Task: estimate the r²SCAN+D4 result for ordered W₀.₅Mo₀.₅Se₀.₅S₁.₅ (#156).
Answer: mean electron effective mass 0.52 electron masses

Task: estimate the RPBE+D3(BJ) result for the potassium zinc telluride K₆ZnTe₄ (#186).
Answer: mean electron effective mass 0.29 electron masses

Task: estimate the LDA result for YGaN2 (P3m1) (-0.75% biaxial strain in the (11-20) plane).
Answer: mean electron effective mass 0.15 electron masses

Task: estimate the LDA result for zinc-blende BP.
Answer: mean electron effective mass 0.31 electron masses
As measured, BP (F-43m) has an electron mass of 0.67 m_e (zincblende, 300 K).

Task: estimate the PBEsol+D3 result for B1 CaSe (at 4 GPa).
Answer: mean electron effective mass 0.33 electron masses

Q: What does PBEsol give for Ba1 O6 Sb2 (#162)?
A: The mean electron effective mass is 0.43 electron masses.

Q: What does LDA give for Ca3 N1 Sb1 (#221) (remark: doubtful: the gap is so narrow that the bands may be inverted)?
A: The mean electron effective mass is 0.10 electron masses.

Task: estimate the PBEsol result for ordered In₀.₅Sc₀.₅N (#115).
Answer: mean electron effective mass 0.27 electron masses